DFT results

compound	symmetry	theory	remark	result
Sc2TcSi2	P4/mbm	r2SCAN	-	cell volume 166.5 Å³; number of formula units Z 2
TaAl₃	P4/mmm	EAM (force field)	doubtful: it relaxed to a cell whose proportions differ from the given one's by over 8%	cell volume V (4 atoms) 68.72 Å³
Ga5Al2SbAs6	R3m	GFN1-xTB (tight binding)	-	unit-cell volume (hexagonal axes) 1009 Å³; number of atoms in the cell 42
Ca₂PtNi₃	R-3m	LDA	-	unit-cell volume (hexagonal axes) 271.5 Å³; number of atoms in the cell 18
Ti₂InC	P6₃/mmc	PBEsol	-	volume of the unit cell 117.2 Å³; number of formula units Z 2; volume per atom 14.65 Å³
CaAl₂La	Fm-3m	BLYP	-	unit cell volume (Z = 4) 449.4 Å³; volume per atom 28.09 Å³
CdMg₃S₃Se	R3m	LDA	-	conventional cell volume (hexagonal axes) 556.9 Å³; number of formula units Z 3
Tl₂CeSb₂S₆	C2/m	r2SCAN+rVV10	-	volume of the unit cell (22 atoms) 613.1 Å³
Ti₄CdAg	P4/mmm	r2SCAN	-	unit cell volume 105.9 Å³; number of formula units Z 1
Co₂GeSi	P2₁	PBE	-	cell volume V (8 atoms) 93.64 Å³
B2 SmCd	-	r2SCAN	-	cell volume 54.54 Å³; number of formula units Z 1; volume per atom 27.27 Å³
rhombohedral Al₄C₃	R-3m	PET-OMat-S (machine-learned potential)	-	conventional cell volume (hexagonal axes, 21 atoms) 244.7 Å³
Sb	Pm-3m	RPBE	-	unit cell volume 30.80 Å³; number of atoms in the cell 1
SnSiP₂	I-42d	vdW-DF2	-	volume of the conventional unit cell (16 atoms) 394.3 Å³
B₄P₃Bi	Amm2	revTPSS	-	conventional cell volume 217.7 Å³; number of formula units Z 2; volume per atom 13.61 Å³
ZrGa₈	I4/mmm	PET-OMAD-S (machine-learned potential)	-	volume of the conventional unit cell (18 atoms) 310.1 Å³
Ta₄Pd	P-1	PET-MAD-S 1.6 (machine-learned potential)	-	cell volume V (Z = 1) 87.09 Å³; volume per atom 17.42 Å³
YSc₂In₂N₅	Imm2	r2SCAN+rVV10+SOC	-	unit cell volume 249.5 Å³; number of formula units Z 2; volume per atom 12.47 Å³
AlN	F-43m	SCAN	-	unit-cell volume 83.50 Å³; number of atoms in the cell 8
Y2Ir6Si	Fm-3m	r2SCAN	-	unit-cell volume (36 atoms) 600.8 Å³; volume per atom 16.69 Å³
Sn₂Ge₂Se₃Te	P4/mmm	PET-OMAD-S (machine-learned potential)	-	unit cell volume 201.4 Å³; number of formula units Z 1
ErPtGe	Pnma	PBE	-	unit cell volume (Z = 4) 231.4 Å³
Re(NH3)2O(OH)2	P1	r2SCAN+rVV10	-	unit cell volume (28 atoms) 193.5 Å³
MgZn₂Se₃	I-4m2	WC	-	unit-cell volume 289.9 Å³; number of atoms in the cell 12
TiCu3Zn4	P4/mmm	PBEsol	-	volume of the unit cell 104.2 Å³; number of formula units Z 1
HfSnSe2Te2	Pm	LDA	-	volume of the conventional unit cell 166.4 Å³; number of formula units Z 1
UCo	I2₁3	PBEsol	-	unit cell volume 240.6 Å³; number of formula units Z 8; volume per atom 15.04 Å³
β-LaSc₃(BO₃)₄	R32	HSE06	-	volume of the conventional unit cell (hexagonal axes) 667.2 Å³; number of formula units Z 3
FrCs₃H₄O₄	P1	PBEsol	-	unit-cell volume 213.8 Å³; number of formula units Z 1
Ti₃FeCo₂	P4/mmm	PET-OMat-S (machine-learned potential)	-	cell volume 78.64 Å³; number of formula units Z 1
MgAu2F8	I422	LDA	-	cell volume 276.6 Å³; number of formula units Z 2
Li₃VS₄	Pmn2₁	r2SCAN	-	unit cell volume 339.0 Å³; number of atoms in the cell 16